DFT results

Mn5Fe2Ni7 (space group P4/mmm), (001) biaxial strain, ε = +3.6% / SevenNet-l3i5 (machine-learned potential) / volume: 12.3 Å³ per atom
YbAgO2 (space group R-3m), 600 K / DFT (r2SCAN) / lattice thermal conductivity (a): 5.4 W/(m K) / lattice thermal conductivity (b): 5.4 W/(m K) / lattice thermal conductivity (c): 5.7 W/(m K)
Ti2CrNiRh2Al2 (space group P-4m2) / DFT (r2SCAN) / site moments (Ti): -0.28 μB / site moments (Cr): 2.27 μB / site moments (Ni): -0.53 μB / site moments (Al): -0.03 μB
GaAl4Sb5 (space group Imm2), carbon substitutional on antimony (C_{Sb}), 4d site at (0, 0.3, 0.75), at the chemical potential limit giving the lowest defect formation energy / r2SCAN+rVV10 with HSE06 band edges / formation energy with Fermi level in mid gap: 1.28 eV